{"compound": "Zr(C₂O₄)(OH)₂", "space_group": "C2/c, No. 15", "system": "temperature: 300 K", "method": "r2SCAN", "frequency below which phonons contribute 50% of κL in 100 nm grains [1/cm]": 80, "frequency below which phonons contribute 90% of κL in 100 nm grains [1/cm]": 214}
{"compound": "B₄WY", "space_group": "Pbam, No. 55", "system": "temperature: 600 K", "method": "r2SCAN", "frequency below which phonons contribute 50% of κL in 100 nm grains [1/cm]": 116, "frequency below which phonons contribute 90% of κL in 100 nm grains [1/cm]": 421}
{"compound": "AgMgIrF6", "space_group": "P-31c", "system": "at 600 K", "method": "r2SCAN", "frequency below which phonons contribute 50% of κL in 100 nm grains [1/cm]": 47, "frequency below which phonons contribute 90% of κL in 100 nm grains [1/cm]": 170}
{"compound": "NiCr5S8", "space_group": "P2/m", "system": "at 300 K", "method": "r2SCAN", "frequency below which phonons contribute 50% of κL in 100 nm grains [1/cm]": 88, "frequency below which phonons contribute 90% of κL in 100 nm grains [1/cm]": 186}